| Crystal | Space group | Functional | Result |
|---|---|---|---|
| GeSi2 | I-4m2 | GFN1-xTB (tight binding) | cell volume V 272.8 Å³; number of atoms in the cell 12; volume per atom 22.74 Å³ |
| La2RuPt | P4/mmm | r²SCAN | volume of the unit cell 93.52 Å³; number of formula units Z 1 |
| Lu8CrGe3O20 | P1 | r²SCAN | unit cell volume 429.8 Å³; number of formula units Z 1 |
| B1 lithium bromide | - | r²SCAN, at 300 K with vibrations | cell volume V 173.3 Å³; number of atoms in the cell 8; volume per atom 21.66 Å³ |
| Ga2SiS | I-42d | MACE-MPA-0 (machine-learned potential) | unit cell volume 350.3 Å³; number of atoms in the cell 16 |
| Mn2O3 | Cc | r²SCAN+U | volume of the unit cell 207.2 Å³; number of formula units Z 4 |
| NaFeSe2 | C2/c | r²SCAN+rVV10 | volume of the unit cell 380.5 Å³; number of formula units Z 4 |
| Fe2PdSn | P3m1 | r²SCAN | unit cell volume (Z = 11) 699.2 Å³ |
| Sr2ZnO2Cl2 | C2/m | r²SCAN | conventional cell volume (14 atoms) 285.9 Å³ |
| Ba2SnO2S2 | P21/m | SevenNet-0 (machine-learned potential) | volume of the unit cell (14 atoms) 343.0 Å³ |
| CaFe2Si2 | I4/mmm | r²SCAN | conventional cell volume (Z = 2) 158.0 Å³ |
| Sn4SeTe7 | P3m1 | rev-vdW-DF2 | cell volume 371.8 Å³; number of formula units Z 1 |